Simulation summary

[MACE-MPA-0 (machine-learned potential)] Sr3LaO4 (strontium lanthanum oxide) (C2/m): E_form = -2.9 eV atom⁻¹
[HSE06] α-quartz germanium(IV) oxide (P3121), Mg at the Ge position (remark: the host may rearrange around Mg_Ge(0)): defect magnetic moment μ in the q = 0 state = 0 Bohr magnetons